When Mn2Ir in Pnma is calculated with r2SCAN, the crystal binding energy relative to isolated atoms is 4.89 eV/atom, the density of states at the Fermi energy is 0.65 per eV per atom, the band-structure Sommerfeld coefficient γ_band is 4.62 mJ/(mol K²), the mass density is 11.85 g/cm^3 and the ΔH_f (incl. SOC) is -0.359 eV/atom. We ran r2SCAN on Ga1 In4 Zn1 in I422 and found that its crystal binding energy relative to isolated atoms is 2.27 eV/atom, its density of states at the Fermi energy is 0.41 per eV per atom, its band-structure Sommerfeld coefficient γ_band is 5.76 mJ/(mol K²) and its mass density is 7.15 g/cm^3. We ran r2SCAN on Ba4 Ca1 Sr1 in P2/m and found that its crystal binding energy relative to isolated atoms is 2.01 eV/atom, its density of states at the Fermi energy is 1.02 per eV per atom, its band-structure Sommerfeld coefficient γ_band is 14.40 mJ/(mol K²) and its mass density is 3.16 g/cm^3. We ran r2SCAN on Ca1 In6 Sn1 in P4/mmm and found that its crystal binding energy relative to isolated atoms is 2.62 eV/atom, its density of states at the Fermi energy is 0.45 per eV per atom, its band-structure Sommerfeld coefficient γ_band is 8.56 mJ/(mol K²), its mass density is 6.64 g/cm^3 and its ΔH_f (incl. SOC) is -0.158 eV/atom.